{"formula": "Li4SnPbS4Se2", "sg": "Cm, No. 8", "xc": "HSE06", "volume of the conventional unit cell [Å³]": 570.7, "number of atoms in the cell": 24, "volume per atom [Å³]": 23.78}
{"formula": "LiBaCuF6", "sg": "P312, No. 149", "xc": "r2SCAN+U", "volume of the conventional unit cell (9 atoms) [Å³]": 129.5}
{"formula": "ordered GaP0.8Sb0.2", "sg": "I-4, No. 82", "xc": "PBEsol", "volume of the conventional unit cell (20 atoms) [Å³]": 430.7}
{"formula": "Hf3Pb3C4Ge2", "sg": "Pmm2", "xc": "PET-OMAD-S (machine-learned potential)", "volume of the conventional unit cell [Å³]": 243.1, "number of atoms in the cell": 12, "volume per atom [Å³]": 20.26}
{"formula": "WMoS4", "sg": "Pmma, No. 51", "xc": "PET-MAD-S 1.6+D3(BJ) (machine-learned potential)", "volume of the conventional unit cell [Å³]": 214.3, "number of formula units Z": 2}
{"formula": "HfZrGe2O8", "sg": "Pmm2, No. 25", "xc": "PBE+D3(BJ)", "volume of the conventional unit cell [Å³]": 128.3, "number of formula units Z": 1}
{"formula": "Ti2NbN3", "sg": "I4/mmm", "xc": "r2SCAN", "volume of the conventional unit cell (12 atoms) [Å³]": 119.7}
{"formula": "ZrPtAu", "sg": "Pnma, No. 62", "xc": "r2SCAN", "volume of the conventional unit cell (Z = 4) [Å³]": 216.6, "volume per atom [Å³]": 18.05}